Calculated properties

orthorhombic La1 O2 Sb1 Se1 in Cmcm by r2SCAN → elastic stiffness constant C44 51.5 GPa, elastic stiffness constant C55 46.3 GPa, elastic stiffness constant C66 37.7 GPa
CaTcO3 in Pnma by r2SCAN → elastic stiffness constant C44 72.6 GPa, elastic stiffness constant C55 123 GPa, elastic stiffness constant C66 89.7 GPa